Simulation summary

[PET-OMAD-S (machine-learned potential)] NbZr2CN2 (P3m1): min. optical phonon freq. at Γ (imag. as negative) = 137.1 1/cm